Q: What does r²SCAN give for orthorhombic InAlMgSe$_{4}$ [Imma, no. 74]?
A: The cell volume V (28 atoms) is 675.0 Å³ and the volume per atom is 24.11 Å³.